Computed values

According to DFT-r2SCAN, the (0001) surface of Th3N4 (R-3m) (ending in N over Th) has a tensile surface stress averaged over directions of 3.6 N/m.

According to DFT-r2SCAN, the (0001) surface plane of CaC6 (R-3m) (terminated by half a plane of Ca, with 6 C beneath) has a tensile surface stress averaged over directions of 1.9 N/m.

According to r2SCAN+rVV10, the (10-10) surface of 1T-NiTe2 (P-3m1) (ending in Te over Ni) has a tensile surface stress averaged over directions of 0.7 N/m.

At the r2SCAN+rVV10 level, the (010) surface plane of BaPd2SnBi (P21/m) (BaPd2SnBi-terminated, with BaPd2SnBi beneath) shows a tensile surface stress averaged over directions of 1.6 N/m.